Simulation summary

crystal  space group  case  theory  electronic heat capacity coefficient γ [mJ/(mol K²)]
C2HfV2  Immm, No. 71  -  PBEsol+DMFT  4.315
GeSi5Ta2Ti  C2, No. 5  -  PBEsol+DMFT  5.157
FeGeTa  P63mc, No. 186  -  PBEsol+DMFT  16.632
B2Nb3  P4/mbm, No. 127  -  PBEsol+DMFT  3.240
AuNi5Sn2  I4/mmm, No. 139  -  PBEsol+DMFT  14.624
Al3Rh (0001) surface  P63/mmc, No. 194  7.7-Å-thick slab  PBEsol+DMFT  4.580
GeNiTm  P63/mmc, No. 194  cell parameters taken from TmAuGe  PBEsol+DMFT  6.174
LaScRhSi2  I-4m2  (100) surface, 4.2 Å film  PBEsol+DMFT  7.780